{"compound": "monoclinic HfO2", "space_group": "P21/c", "system": "N on O's site next to Sr on Hf's site", "method": "r2SCAN", "binding energy Eb (N_O[+4] + Sr_Hf[−2] ⇌ (N_O-Sr_Hf)[+2], isolated defects minus complex) [eV]": 2.91, "binding energy Eb (N_O[+1] + Sr_Hf[−2] ⇌ (N_O-Sr_Hf)[−1], isolated defects minus complex) [eV]": 1.22, "binding energy Eb (N_O[−1] + Sr_Hf[−2] ⇌ (N_O-Sr_Hf)[−3], isolated defects minus complex) [eV]": -0.79}